Calculated properties

MgGa2TiO6 (space group R3), p-type transport
functional: r²SCAN+SOC
largest ratio of power factor to scattering time at 300 K: 24 ×10¹⁰ W/(m K² s)
largest ratio of power factor to scattering time at 600 K: 39 ×10¹⁰ W/(m K² s)
largest ratio of power factor to scattering time at 900 K: 40 ×10¹⁰ W/(m K² s)